Computed values

Formula  Symmetry  Method  Result
BaCaOsH6  F-43m  PBE  unit cell volume (Z = 4) 460.8 Å³
In2Pt  I4/mcm  PBEsol  unit cell volume 239.9 Å³; number of formula units Z 4; volume per atom 19.99 Å³
LaNi2SnSi  I4mm  r2SCAN  cell volume 184.7 Å³; number of atoms in the cell 10; volume per atom 18.47 Å³
Cs2TlCl5  I4mm  HSE06  unit-cell volume (Z = 2) 618.0 Å³; volume per atom 38.62 Å³
Ca2ScMnBi4  P-4m2  RPBE  cell volume (8 atoms) 244.9 Å³
ZrTaC2  R-3m  r2SCAN  volume of the conventional unit cell (hexagonal axes) 143.8 Å³; number of formula units Z 3; volume per atom 11.98 Å³
Ba2AgP  R-3m  TPSSh  conventional cell volume (hexagonal axes) 469.5 Å³; number of formula units Z 3
C6H16ClN  P31c  r²SCAN+D3(BJ)  conventional cell volume 398.9 Å³; number of formula units Z 2
OsSbS  P21/c  r2SCAN  unit cell volume 223.9 Å³; number of formula units Z 4
Bi2NiO6  P-31m  r²SCAN+U  unit cell volume (9 atoms) 113.0 Å³
Ca2NiIr3Ge4  P-4m2  r2SCAN  cell volume V 176.8 Å³; number of formula units Z 1
ordered Si0.5Sn0.5  Cm  PBEsol  cell volume (16 atoms) 427.3 Å³
Tl2S  P31m  r2SCAN  unit-cell volume (9 atoms) 275.8 Å³; volume per atom 30.64 Å³
BaTiP2  R-3m  OFR2  volume of the conventional unit cell (hexagonal axes) 266.4 Å³; number of formula units Z 3
Al3P2Sb  P3m1  PBEsol  conventional cell volume 138.9 Å³; number of atoms in the cell 6; volume per atom 23.15 Å³
molybdenum(IV) oxide (MoO2)  Pnma  r2SCAN  conventional cell volume 387.7 Å³; number of formula units Z 12
Cd3AsI3  Pm  r²SCAN+rVV10  volume of the unit cell 256.4 Å³; number of formula units Z 1
HgPt2Se3  P-3m1  r²SCAN+rVV10  unit cell volume (12 atoms) 251.6 Å³
Hf2AlC  R3m  OFR2  unit-cell volume (hexagonal axes) 196.0 Å³; number of atoms in the cell 12
MoZn4In8Sn3P15O  Pm  r2SCAN  unit cell volume (32 atoms) 756.8 Å³
In2Al2PBi3  R3m  PBEsol  volume of the conventional unit cell (hexagonal axes, Z = 3) 756.9 Å³
LuRh3B2  P6/mmm  r2SCAN  unit cell volume (Z = 1) 77.34 Å³
VMnGa5  Cmmm  r2SCAN  unit-cell volume (28 atoms) 419.7 Å³
Mn2Fe2N  P4/mmm  PBE  cell volume (Z = 1) 53.85 Å³; volume per atom 10.77 Å³